Computed values

NiAlGe [F-43m, #216]
functional: r²SCAN
net magnetization: 0.00 Bohr magnetons per atom

Y2ZnNiSe5 [C2/m]
functional: r²SCAN+rVV10
net magnetization: 0.00 Bohr magnetons per atom

LaP<sub>2</sub>O<sub>6</sub>F [P-1, #2]
functional: r²SCAN+rVV10
net magnetization: 0.00 Bohr magnetons per atom

AuSiNS [C2/c, #15]
functional: r²SCAN
net magnetization: 0.00 Bohr magnetons per atom

CsCuHfTe<sub>3</sub> [Cmcm, #63]
functional: r²SCAN
net magnetization: 0.00 Bohr magnetons per atom

AlSbSiO6 [P42nm]
functional: r²SCAN+rVV10
net magnetization: 0.00 Bohr magnetons per atom

Sc2Pt [Pnma]
functional: r²SCAN
net magnetization: 0.00 Bohr magnetons per atom

Cd6FeO8 [I4/mmm]
functional: r²SCAN+U
net magnetization: 0.27 Bohr magnetons per atom